DFT results

1. Y3Ga3Cr2O12 [Ia-3d]: r2SCAN+U shear modulus G 88.8 GPa, E-modulus 228 GPa, lateral contraction ratio ν 0.28, density 5.53 g/cm^3, inverse volume compressibility 177 GPa, AU 0.00
2. trigonal ZrNiCuAl [P-3m1]: r2SCAN formation enthalpy -0.53 eV per atom